When SrLaCa2Au4Ga4 (C2/m, #12) is calculated with SevenNet-0 (machine-learned potential), the unit cell volume is 563.9 Å³, the number of formula units Z is 2 and the volume per atom is 23.50 Å³.